Within DFT (PBEsol), rock-salt scandium monosulfide [Fm-3m] (+3% isotropic strain within the (111) plane) is found to have a lowest optical phonon frequency at Γ (imaginary shown as negative) of 304.8 1/cm. Within DFT (PBEsol), calcite-type cadmium carbonate (uniaxial strain ε = -0.75% along [0001]) is found to have a unit cell dimension a of 4.962 Å, a unit-cell edge length c of 16.10 Å, a density ρ of 5.005 g/cc, a mean distance to the closest neighbouring atom of 1.492 Å, a minimum distance from Cd to its nearest neighbors of 2.295 Å and a longest Cd bond length in the first coordination shell of 2.295 Å. As measured, unstrained CdCO3 (G0_1 type, R-3c) has a = 4.96, c = 16.33 Å. As measured, unstrained CdCO3 (otavite, R-3c) has a density of 5.024 g/cm³ (X-ray cell). cubic HgF2 (mercury(II) fluoride) [Fm-3m] was studied in PET-OMAD-S (machine-learned potential), where its lowest optical phonon frequency at Γ (imaginary shown as negative) equals 181.6 1/cm. brucite (H2MgO2) (uniaxial strain ε = +0.5% along [11-20]) was studied in PBE+D3(BJ), where its bulk modulus B_0 equals 57 GPa. When unstrained H2MgO2 (brucite, P-3m1) is measured, the bulk modulus is 41.5 GPa (298 K). hexagonal TlF (thallium(I) fluoride) [P63/mmc] was studied in DFT (PBE), where its ΔH_f equals -1.66 eV atom⁻¹. Experiment gives TlF (Pbcm) a formation enthalpy of -312.5 kJ/mol (298 K). Within DFT-LDA, tetragonal CN2Nb2Zr [I4/mmm] (remark: doubtful: it includes the strain energy of another functional's geometry) is found to have a ΔH_f of -1.45 eV atom⁻¹. monoclinic Li2S4SbY [C2] was studied in r²SCAN with spin-orbit coupling, where its r²SCAN spin-splitting energy ΔE at the CBM equals 206 meV, its uniaxial share of the spin texture around the valence band maximum, calculated with r2SCAN equals 95 %, its VB-edge spin splitting Δ_v from r2SCAN equals 54 meV, its linear spin-splitting coefficient at the conduction band minimum (r2SCAN) equals 2.61 eV Å and its VBM k-linear spin-splitting strength (r2SCAN+SOC) equals 1.32 eV Å. hexagonal HfNi2Sb [P63/mmc] was studied in r2SCAN meta-GGA, where its r2SCAN plasma frequency equals 3.39 eV, its ρ(300 K) for 8 nm × 8 nm wire from r2SCAN equals 53.0 μΩ-cm, its ρ_ph(77 K) from Ziman's formula with r2SCAN equals 8.39 μΩ-cm, its r2SCAN relative temperature coefficient of the electron-phonon resistivity, d(ln ρ)/dT, at 300 K equals 0.35 % per K, its Drude relaxation time at 300 K (r2SCAN) equals 8.9 fs and its ρ_max/ρ_min over crystal directions equals 3.05. Within r2SCAN meta-GGA, IrOsSbTe3 [P21] is found to have a density ρ of 11.00 g/cc, an energy relative to competing phases of 24 meV per atom and a crystal binding energy relative to isolated atoms of 4.39 eV atom⁻¹. tetragonal AlRbS2 [I4/mcm] was studied in r²SCAN+rVV10, where its average volume per atom equals 24.4 Å3/atom. hexagonal MoN2Ta [P-6m2] was studied in DFT-LDA, where its near-Fermi-level density of states (DOS, window half-width ≈ 0.2 eV) equals 0.377 states/eV per atom. Within DFT (PBE), tetragonal ordered CuI0.5Cl0.5 [P-4m2] (remark: doubtful: the cell and its end members may not have kept one structure) is found to have an excess enthalpy over a mechanical mixture of F-43m CuI and F-43m CuCl of 23.79 meV per atom. PdAuAl4 [I41/amd] was studied in r2SCAN meta-GGA, where its lowest plasma energy ħω_p over all polarisations equals 7.80 eV, its total solar absorptance of a smooth, flat surface equals 22 %, its plasmonic figure of merit −ε′/ε″ at 633 nm equals 4.77, its 633 nm reflectivity equals 90 % and its luminous transmittance in daylight (10 nm film) equals 70 %. Within DFT (PBEsol), Na2PdC2 [P-3m1] (-1% biaxial strain in the (0001) plane) (remark: doubtful) is found to have a directionally averaged hole effective mass (harmonic mean) of 0.751 m_0. orthorhombic Pb2InNbO6 (lead indium niobate) [Imm2] was studied in HSE06 hybrid DFT, where its energy relative to competing phases equals 32 meV per atom. fcc elemental silver (+0.75% isotropic strain within the (001) plane) was studied in DFT (PBEsol), where its average v_F equals 14.11 10⁵ m/s, its orientationally averaged unscreened plasma frequency equals 9.190 eV, its basal-plane Drude plasma energy ħω_p equals 9.189 eV, its c-axis unscreened plasma energy equals 9.190 eV, its directionally averaged resistivity–mean free path product equals 8.351 10⁻¹⁶ Ω m² and its ab-plane ρ × λ equals 8.341 10⁻¹⁶ Ω m². Experimentally, unstrained Ag (Fm-3m) has a plasma energy of 9.01 eV, a plasma energy of 9.2 eV (optical constants) and a plasma energy of 9.2 eV (Drude plasma energy). tetragonal LaOCl [P4/nmm] was studied in DFT (PBE), where its density ρ equals 5.29 g/cc, its energy relative to competing phases equals -179 meV per atom and its crystal binding energy relative to isolated atoms equals 6.10 eV atom⁻¹. In the lab, it shows a density of 5.41 g/cm³ (PbFCl type, X-ray density from lattice constants, X-ray diffraction). Within r2SCAN meta-GGA, BaCu2Se2 [I4/mmm] (-1% biaxial strain in the (001) plane) is found to have a strain energy of 1.546 meV per atom and a mean in-plane stress σ_∥ (positive = tensile) of -1.065 GPa. half-Heusler niobium iron antimonide was studied in r2SCAN meta-GGA, where its density ρ equals 8.64 g/cc, its energy relative to competing phases equals -19 meV per atom and its crystal binding energy relative to isolated atoms equals 4.80 eV atom⁻¹. Within r²SCAN+rVV10, ZrTiAs [I4/mmm] is found to have a ħω_p (minimum over directions) of 1.89 eV, a highest Drude plasma frequency along any direction of 4.11 eV, a √⟨v_F²⟩ of 4.36 10⁵ m/s, a ρλ product of 18.0 10⁻¹⁶ Ω m², a ρλ along the best axis of 13.4 10⁻¹⁶ Ω m² and a resistivity–mean free path product along the least favorable axis of 57.3 10⁻¹⁶ Ω m². Within r²SCAN+rVV10, orthorhombic I2PS2Sc3 [Immm] is found to have a theoretical VBM–CBM gap of 0.74 eV. A sheet of W2Mo2S5Se3 (+3.6% uniaxial strain in its plane, at right angles to a shortest lattice vector) was studied in DFT-LDA, where its theoretical lowest direct bandgap equals 1.457 eV. trigonal CdP2S6Sn [P-31c] was studied in r2SCAN meta-GGA, where its density ρ equals 3.29 g/cc, its energy relative to competing phases equals 39 meV per atom and its crystal binding energy relative to isolated atoms equals 3.32 eV atom⁻¹. The (100) surface of monoclinic GaAlO3 [C2/m] (17.5 Å film) was studied in DFT (PBEsol), where its surface energy equals 0.77 J/m2. hexagonal Ga2Mn3SiY3 [P-62m] was studied in r2SCAN meta-GGA, where its density ρ equals 5.49 g/cc, its crystal binding energy relative to isolated atoms equals 4.14 eV atom⁻¹ and its electronic DOS g(E_F) equals 0.413 per eV per atom. tetragonal CaCN2 (calcium cyanamide) [I4/mcm] was studied in r2SCAN meta-GGA, where its density ρ equals 2.75 g/cc and its crystal binding energy relative to isolated atoms equals 5.75 eV atom⁻¹. In the lab, CaCN2 (R-3m) shows a density of 2.29 g/cm³ (given as specific gravity). Within r²SCAN+U, FeMoO4 [I-4m2] is found to have a site magnetic moment (max.) of 3.33 μB, a μ_0M_s of 0.00 T and a ferromagnetic stabilization energy relative to the lowest competing magnetic order of -5 meV per magnetic atom. Within SevenNet-0 (machine-learned potential), rock-salt HfN [Fm-3m] (+3% biaxial strain in the (001) plane) (remark: without LO-TO splitting) is found to have a maximum zone-center phonon frequency (no LO-TO splitting) of 376 1/cm. Within DFT (PBEsol), Sc2HfSe4 [Cmmm] is found to have a theoretical VBM–CBM gap of 0.00 eV. Within r2SCAN meta-GGA, tetragonal BBr4Na [I-42m] is found to have a net magnetic moment μ of 0.00 μB/atom. Within r2SCAN meta-GGA, tetragonal ordered PtGe0.5Si0.5 [P4/mmm] is found to have an ab-plane ρ × λ of 8.990 10⁻¹⁶ Ω m² and a ρ_0λ along c of 9.411 10⁻¹⁶ Ω m². Within r2SCAN meta-GGA, cubic AgGdH6Ir [F-43m] is found to have a density ρ of 8.82 g/cc, a crystal binding energy relative to isolated atoms of 3.44 eV atom⁻¹ and an electronic DOS g(E_F) of 0.30 per eV per atom.